{"compound": "Ti2TlC", "space_group": "P63/mmc", "method": "PBEsol with the coupling to phonons", "Sommerfeld coefficient γ [mJ/(mol K²)]": 3.06}
{"compound": "Zr2HfN3", "space_group": "R-3m", "method": "PBEsol with the coupling to phonons", "Sommerfeld coefficient γ [mJ/(mol K²)]": 7.80}
{"compound": "AlBa2Si3", "space_group": "P-6m2", "method": "PBEsol with the coupling to phonons", "Sommerfeld coefficient γ [mJ/(mol K²)]": 12.42}
{"compound": "Sn3InTe4", "space_group": "Pm-3m", "method": "PBEsol with the coupling to phonons", "Sommerfeld coefficient γ [mJ/(mol K²)]": 8.86}